Simulation summary

## hexagonal Fe2H3P3O9 [P6_3/m]
r2SCAN+U results
average phonon frequency of the Fe atoms: 248 1/cm
average phonon frequency of the H atoms: 1448 1/cm
average phonon frequency of the P atoms: 586 1/cm
average phonon frequency of the O atoms: 492 1/cm

## triclinic N4I3BrCl4 [P-1]
r2SCAN+D3(BJ) results
remark: doubtful
harmonic average of the effective mass of holes over crystal directions: 1.250 mₑ

## tetragonal Cs2U2O16Se3 [P-42_1m]
HSE06 results
calculated electronic band gap: 4.53 eV

## monoclinic BiCaS3 [C2/m]
r2SCAN results
formation enthalpy: -1.04 eV/atom